Formula	Symmetry	Case	Theory	Remark	Transition level above valence band (0/-1) [eV]	Transition level below conduction band (0/-1) [eV]
MgCd<sub>2</sub>Se<sub>2</sub>S	#36	substitutional N on the Se site (NSe)	HSE06	further charges may be stable	0.51	1.95